[r2SCAN meta-GGA] PdPtCu₂ (Cmmm): quadrupole coupling size (Cu) = 4.41 MHz, highest NQR line (Cu) = 2.26 MHz
[r2SCAN+rVV10] BaGeSe₃ (Cmce): quadrupole coupling size (Ge) = 32.4 MHz, highest NQR line (Ge) = 5.37 MHz
[r2SCAN meta-GGA] Hf₆RuN (P-1): quadrupole coupling size (N) = 0.820 MHz, highest NQR line (N) = 0.779 MHz
[r2SCAN meta-GGA] Ni2RhZnN (P4/mmm): quadrupole coupling size (N) = 0.431 MHz, highest NQR line (N) = 0.324 MHz
[r2SCAN meta-GGA] RbBiGeO₄ (P2₁/m): quadrupole coupling size (Bi) = 427 MHz, highest NQR line (Bi) = 71.1 MHz, field gradient Vzz (Ge) = -6.98 ×10²¹ V/m², field gradient's asymmetry (Ge) = 0.38, quadrupole coupling size (Ge) = 33.1 MHz, highest NQR line (Ge) = 5.45 MHz
[r2SCAN meta-GGA] Zr₂V₃Fe (R-3m): quadrupole coupling size (V) = 1.99 MHz, highest NQR line (V) = 0.415 MHz, field gradient Vzz (Fe) = -0.77 ×10²¹ V/m², field gradient's asymmetry (Fe) = 0.00
[r2SCAN meta-GGA] Sr₄PdGa (C2/c): quadrupole coupling size (Ga) = 24.4 MHz, highest NQR line (Ga) = 12.2 MHz
[r2SCAN meta-GGA] Cr₂MnCo (Pmmm): quadrupole coupling size (Co) = 16.8 MHz, highest NQR line (Co) = 3.55 MHz
[r2SCAN meta-GGA] Ti₂Ni₃Zn₂ (R-3m): quadrupole coupling size (Zn) = 11.8 MHz, highest NQR line (Zn) = 3.53 MHz
[r2SCAN+rVV10] La₂OTe₂ (Ibam): quadrupole coupling size (O) = 0.625 MHz, highest NQR line (O) = 0.186 MHz, field gradient Vzz (Te) = 7.78 ×10²¹ V/m², field gradient's asymmetry (Te) = 0.00
[r2SCAN meta-GGA] BaPtGeO6 (P312): quadrupole coupling size (Ge) = 8.15 MHz, highest NQR line (Ge) = 1.36 MHz, field gradient Vzz (O) = 9.60 ×10²¹ V/m², field gradient's asymmetry (O) = 0.39, quadrupole coupling size (O) = 5.94 MHz, highest NQR line (O) = 1.73 MHz
[r2SCAN meta-GGA] BaLaZn2Ge2 (P-3m1): quadrupole coupling size (La) = 12.9 MHz, highest NQR line (La) = 2.76 MHz, field gradient Vzz (Zn) = 6.11 ×10²¹ V/m², field gradient's asymmetry (Zn) = 0.00, quadrupole coupling size (Zn) = 18.0 MHz, highest NQR line (Zn) = 5.40 MHz